Sc5Ni4Ir [P4/mmm] by r²SCAN → ρλ along the worst axis 10.9 ×10⁻¹⁶ Ω m²
ordered WSe0.5Te1.5 [Cm], 2D sheet, number of layers: 3 by r2SCAN+SOC (remark: doubtful) → surface ionisation energy 3.99 eV
cubic MgS (100) with a cubic BaF2 (111) overlayer by r2SCAN+rVV10 with HSE06 band edges → E_v(BaF2) - E_v(MgS) -4.46 eV, E_c(BaF2) - E_c(MgS) 0.54 eV
MgCdZn2S4 [P-42m] by r²SCAN → lowest zone-center optical phonon frequency (negative if imaginary) 70.84 cm-1
Ca3Pt5Al6 [Pmmn] by r²SCAN → DOS at E_F with SOC 0.41 per eV per atom, SOC-corrected cohesive energy 4.85 eV/atom
Ag2InAlTe2Se2 [P1] by HSE06 → ρ_calc 5.443 g/cm^3, average nearest-neighbor distance 2.559 Å, a-axis length 6.270 Å, lattice constant b 6.277 Å, cell length c 7.353 Å, average Te-site bond length (4 nearest neighbors) 2.756 Å
Mn3Po2Te [Pmmn] by HSE06 → calculated VBM–CBM gap 1.86 eV
Co2PdNi9 [P4/mmm] by PBEsol+DMFT → largest screened d-shell local moment in the paramagnetic phase 1.399 μB, largest instantaneous d-shell moment m_inst 1.792 μB, mass enhancement m*/m 2.813
alpha-KHF2 [I4/mcm], Na replacing K by r2SCAN with HSE06 band edges → ε(+1/0) − E_v 2.75 eV, E_c − ε(+1/0) 6.64 eV
In4Sn [C2/m], +0.75% biaxial strain parallel to (001) by PET-OMat-S (machine-learned potential) → volume 27.8 A^3/atom
CaMg2Ir [Pnma] by r²SCAN → interband ε_2 at 0.5 eV 51, interband ε_2 at 0.75 eV 40, interband ε_2 at 1 eV 38, interband ε_2 at 1.25 eV 30, interband ε_2 at 1.5 eV 19, interband ε_2 at 2 eV 15
TiSi2-type RuAl2, Hf replacing Al, substituted fraction x = 1/16 by optB88-vdW (remark: doubtful: it includes the strain energy of another functional's geometry) → substitution energy E_sub 1.40 eV